Computed values

ErHo$_{2}$Rb$_{3}$Te$_{6}$ (#12) | r2SCAN+rVV10 | electron effective mass 0.47 mₑ
Ga$_{6}$RuFe (#31) | DFT (LDA) | electron effective mass 0.79 mₑ
C4H10Se (P21), at 1 GPa | HSE06+D3(BJ) | electron effective mass 1.00 mₑ
W$_{2}$AlLiO$_{8}$ (#164) | AM05 | electron effective mass 2.80 mₑ
CaAl2B2O7 (R32) | DFT (PBEsol) | electron effective mass 0.54 mₑ
Cd$_{2}$SiGeN$_{4}$ (#17), 2/2 superlattice | TM | electron effective mass 0.20 mₑ
CdPb4S5 (I4/mmm), +2% uniaxial strain along [100], other dimensions held | DFT (PBEsol) | electron effective mass 0.24 mₑ
Ga$_{2}$SrBr$_{8}$ (#12) | r2SCAN+rVV10 | electron effective mass 0.46 mₑ
BaSiCl$_{6}$ (#225) | DFT (r2SCAN) | electron effective mass 0.59 mₑ
CaMnBr4 (C2/m) | r2SCAN+U+rVV10 | electron effective mass 1.90 mₑ
C$_{14}$H$_{12}$ClNO$_{3}$S (#2) | r2SCAN+rVV10 | electron effective mass 7.70 mₑ
YSc$_{2}$N$_{3}$ (#63) | HISS+SOC | electron effective mass 0.28 mₑ
Cs$_{2}$GeP$_{4}$O$_{13}$ (#2) | DFT (r2SCAN) | electron effective mass 0.82 mₑ
PaCr$_{2}$CuO$_{8}$ (#119) | r2SCAN+U | electron effective mass 1.80 mₑ
Ca2MgCrO6 (I4/m) | DFT (LDA) | electron effective mass 1.00 mₑ
UCs$_{2}$IBr$_{5}$ (#107) | r2SCAN+U | electron effective mass 9.50 mₑ
BiAgCs$_{2}$Br$_{6}$ (#225) | DFT (LDA) | electron effective mass 0.27 mₑ
ScPbO2Cl (I4mm) | DFT (PBEsol) | electron effective mass 0.93 mₑ
chalcopyrite GaAgTe$_{2}$ | DFT (PBEsol) (remark: doubtful: the gap is so narrow that the bands may be inverted) | electron effective mass 0.04 mₑ
NaSr2O6At (Fm-3m) | mTASK | electron effective mass 0.63 mₑ
C$_{10}$H$_{17}$NO$_{3}$S (#2) | r2SCAN+rVV10 | electron effective mass 3.70 mₑ
Bi$_{2}$Mg$_{2}$Eu (#164) | r2SCAN+rVV10 | electron effective mass 0.31 mₑ
SrBaSTe (#160) | optPBE-vdW | electron effective mass 0.42 mₑ
BeCd$_{3}$S$_{4}$ (#215) | DFT (r2SCAN) | electron effective mass 0.22 mₑ